Calculated properties

Calculations on monoclinic Lu2Hf3S9 (C2/m) with r2SCAN+D4 yield a total spin moment of 0.00 μB/formula unit.

With vdW-DF-cx, we obtain for rhombohedral BaNi2P2O8 (R-3) a total spin moment of 0.00 μB/formula unit.

With HSE06, we obtain for Sr3HgGa8(SeO3)16 (P1) a total spin moment of 0.00 μB/formula unit.

With r²SCAN, we obtain for Ca6IrGa2 (P-62m) a total spin moment of 0.00 μB/formula unit.